First-principles data

Br1 Cl5 K1 Na2 Y1 in P1, #1
functional: vdW-DF-C09
remark: doubtful: it includes the strain energy of another functional's geometry
energy of mixing from KNa2YCl6 and KNa2YBr6 in the R3 structure: -1.331 meV/atom

AgCd2IO6 in R3
functional: DFT-r2SCAN
mean Bader charge (Ag): 0.74 e
mean Bader charge (Cd): 1.37 e
mean Bader charge (I): 3.52 e
mean Bader charge (O): -1.17 e

Ba2 O7 Sr1 Zr2 in I4/mmm, #139
functional: DFT-r2SCAN
remark: has imaginary modes; without LO-TO splitting
top optical phonon: 724 cm⁻¹

Ag1 Ir1 O8 S2 in C2/m, #12
functional: DFT-r2SCAN
mean Bader charge (Ag): 0.82 e
mean Bader charge (Ir): 1.65 e
mean Bader charge (S): 4.04 e
mean Bader charge (O): -1.32 e

C$_2$H$_8$CuMoN$_2$O$_4$ in P2$_1$/c, #14
functional: r2SCAN+rVV10
layer net moment: 1 μB per formula unit
layer thickness between outermost nuclei: 9.61 Å
layer spacing in the crystal: 9.19 Å
shortest contact between layers: 2.28 Å

B1 radium sulfide
functional: r2SCAN+rVV10
nearest neighbours (Ra–S): 3.29 Å

YZr2In in P4/mmm
functional: DFT-r2SCAN
computed band gap: 0.00 eV

bismuth titanium niobate in P2$_1$, #4
functional: DFT-r2SCAN
energy of formation: -2.19 eV per atom

TiGeO3 in R-3
functional: DFT-r2SCAN
computed band gap: 1.37 eV

Ge1 Mg6 Te8 in P-42m, #111
functional: r2SCAN+rVV10
net moment: 0.00 μB per atom

As2 Fr2 S6 Sn1 in P-3m1, #164
functional: r2SCAN+rVV10
mean electron mass: 0.25 electron masses

Sc2Ti3Ni4CuSn4Sb in Imm2
functional: DFT-r2SCAN
volume: 18.0 Å³ per atom

antifluorite magnesium germanide in Fm-3m, #225, 2p3/2 core orbital of magnesium
functional: DFT-HSE06
binding energy from the valence band top: 50.16 eV

ordered Sc$_3$GeTe$_{1.5}$S$_{0.5}$ in C2/m, #12
functional: DFT-r2SCAN
bulk modulus: 76 GPa

ilmenite-type TlSbO$_3$ in R-3, #148, free carriers (electrons)
functional: HSE06 + spin-orbit coupling
highest power factor over relaxation time (300 K): 13 ×10¹⁰ W/(m K² s)
highest power factor over relaxation time (600 K): 35 ×10¹⁰ W/(m K² s)
highest power factor over relaxation time (900 K): 59 ×10¹⁰ W/(m K² s)

Ca6 S1 Se5 in C2/m, #12
functional: r2SCAN+rVV10
computed least direct gap: 3.16 eV